Formula & Symmetry & Theory & Cell volume (4 atoms) [Å³] \\
\hline
YOs & P6$_3$/mmc & DFT (PBEsol) & 91.52 \\